## orthorhombic K2Ta2NiAs4 (space group #21)
derived from perturbation theory for the dielectric response (r²SCAN) results
largest principal refractive index: 3.93
mean Born charge of Ni: -1.99 e

## tetragonal hafnium monohydride (space group #131)
phonons alone in PBEsol, at 300 K results
mean free path of electrons at 300 K: 6.2 nm

## trigonal Eu2H2O (space group #164)
r2SCAN results
largest atomic moment: 6.53 μB
magnetisation: 2.22 T
size of the spin polarisation at Fermi level: 100 %
lead of parallel spins over the best other order: 33 meV per magnetic atom

## hexagonal IrAg (space group #187), lattice fixed to that of CoAg
PBE results
density of states within about 0.2 eV of the Fermi level: 1.228 states/eV per atom
largest spin moment on one atom: 0.000 μB

## tetragonal LiTiNb2In2 (space group #123)
r2SCAN results
density: 6.96 g/cm³
cohesive energy: 4.09 eV/atom
states at Fermi level: 0.80 per eV per atom

## tetragonal RbNaF2 (space group #129)
the Bethe-Salpeter equation (on r²SCAN's bands) results
binding energy of the lowest singlet exciton by the Bethe-Salpeter equation: 1.689 eV
height of the first bright exciton above the lowest singlet: 0.000 meV
total oscillator strength of the first bright exciton: 3.78 per nm³
best-polarised oscillator strength of the first bright exciton: 5.7 per nm³
height of the lowest singlet exciton above the lowest triplet: 212.9 meV

## tetragonal NiCu2Ag (space group #123), lattice fixed to that of NiCu2Zn
PBEsol results
mean distance to the nearest neighbour: 2.504 Å
mean distance from the Ag site to its 12 nearest neighbours: 2.529 Å

## hexagonal CsPtAg (space group #194)
r2SCAN results
bulk modulus: 35 GPa

## tetragonal SmMnSbO (space group #129)
HSE06 results
remark: 4f levels left out
theoretical least direct gap: 1.45 eV

## marcasite-type iron diselenide
PBEsol results
shear modulus (Hill average): 102.8 GPa
Young's modulus (Hill average): 247.3 GPa
Poisson's ratio (Hill average): 0.203
longitudinal speed of sound in a polycrystal: 6.094 km/s
transverse speed of sound in a polycrystal: 3.719 km/s

## Lu4Os7Ge6 (space group Im-3m)
PBE results
theoretical band gap: 0.0 eV

## TaNiB2 (space group Pnma)
r2SCAN results
bulk modulus: 302 GPa

## tetragonal TiAgCuAl (space group #99)
MACE-MPA-0 (machine-learned potential) results
lowest optical phonon at the zone centre (negative if imaginary): 108.4 cm⁻¹

## B11 ZrAg (space group P4/nmm), +3.6% uniaxial strain along [110], other dimensions held
r2SCAN results
density of states within about 0.2 eV of the Fermi level: 0.555 states/eV per atom
mean Fermi velocity: 4.682 10⁵ m/s
Drude plasma energy (mean over directions): 4.277 eV
resistivity times mean free path, ρλ (mean over directions): 14.25 10⁻¹⁶ Ω m²
energy relative to the unstrained cell: 14.52 meV/atom
uniaxial stress, positive in tension: 6.222 GPa

## cubic cesium hexachloroplumbate(IV) (space group #225)
HSE06 results
theoretical least direct gap: 2.42 eV

## calcite-type vanadium borate (space group #167), Ti substitutional on vanadium (Ti_V), on 1 of 8 sublattice sites
PBEsol results
density of states within about 0.4 eV of the Fermi level: 0.429 states/eV per atom
spin polarisation near the Fermi level: 98.50 %
net spin moment of the cell: 15 μB
largest spin moment on one atom: 1.983 μB